At the r2SCAN level, Hf5ZnSb3 (P63/mcm) shows a ⟨q_Bader⟩(Hf) of 1.15 e, a ⟨q_Bader⟩(Zn) of -1.14 e and a ⟨q_Bader⟩(Sb) of -1.54 e.
According to r²SCAN+rVV10, C16H12BrN (#5) has a ⟨q_Bader⟩(C) of 0.04 e, a ⟨q_Bader⟩(H) of 0.07 e, a ⟨q_Bader⟩(N) of -1.31 e and a ⟨q_Bader⟩(Br) of -0.08 e.
According to r²SCAN+rVV10, C16H15CdClN2O2S (#2) has a ⟨q_Bader⟩(Cl) of -0.67 e.
According to r²SCAN+rVV10, AcOI (#129) has a ⟨q_Bader⟩(Ac) of 2.19 e, a ⟨q_Bader⟩(O) of -1.45 e and a ⟨q_Bader⟩(I) of -0.74 e.
According to r2SCAN, Ti4TaPt5 (P4/mmm) has a ⟨q_Bader⟩(Ti) of 1.41 e, a ⟨q_Bader⟩(Ta) of 1.18 e and a ⟨q_Bader⟩(Pt) of -1.36 e.
At the r2SCAN level, ordered RuAs0.5P1.5 (#6) shows a ⟨q_Bader⟩(Ru) of 0.14 e, a ⟨q_Bader⟩(As) of 0.03 e and a ⟨q_Bader⟩(P) of -0.11 e.
According to r²SCAN+rVV10, RbAtBr4 (#15) has a ⟨q_Bader⟩(Rb) of 0.87 e, a ⟨q_Bader⟩(At) of 1.03 e and a ⟨q_Bader⟩(Br) of -0.48 e.
According to r2SCAN, Mg2InN (#63) has a ⟨q_Bader⟩(Mg) of 1.64 e, a ⟨q_Bader⟩(In) of -0.78 e and a ⟨q_Bader⟩(N) of -2.50 e.
According to r²SCAN+rVV10, Ba3PtBi3 (C2/m) has a ⟨q_Bader⟩(Ba) of 1.23 e, a ⟨q_Bader⟩(Pt) of -1.14 e and a ⟨q_Bader⟩(Bi) of -0.85 e.
At the r2SCAN level, La7In3 (#71) shows a ⟨q_Bader⟩(La) of 0.72 e and a ⟨q_Bader⟩(In) of -1.68 e.
At the r²SCAN+rVV10 level, K2LiAsI6 (R-3) shows a ⟨q_Bader⟩(K) of 0.86 e, a ⟨q_Bader⟩(Li) of 0.91 e, a ⟨q_Bader⟩(As) of 0.69 e and a ⟨q_Bader⟩(I) of -0.55 e.
According to r²SCAN+rVV10, Ba3Au2Bi4 (#12) has a ⟨q_Bader⟩(Ba) of 1.31 e, a ⟨q_Bader⟩(Au) of -0.83 e and a ⟨q_Bader⟩(Bi) of -0.57 e.
At the r2SCAN level, VNiAs2 (#62) shows a ⟨q_Bader⟩(V) of 1.12 e, a ⟨q_Bader⟩(Ni) of 0.04 e and a ⟨q_Bader⟩(As) of -0.58 e.
According to r2SCAN, BaCa2Au9 (R-3m) has a ⟨q_Bader⟩(Ba) of 1.37 e, a ⟨q_Bader⟩(Ca) of 1.45 e and a ⟨q_Bader⟩(Au) of -0.48 e.
According to r²SCAN+rVV10, C11H12O2 (#2) has a ⟨q_Bader⟩(C) of 0.14 e, a ⟨q_Bader⟩(H) of 0.08 e and a ⟨q_Bader⟩(O) of -1.24 e.
According to r2SCAN, Sr2La3NpN6 (#12) has a ⟨q_Bader⟩(Sr) of 1.45 e, a ⟨q_Bader⟩(La) of 1.76 e, a ⟨q_Bader⟩(Np) of 2.17 e and a ⟨q_Bader⟩(N) of -1.73 e.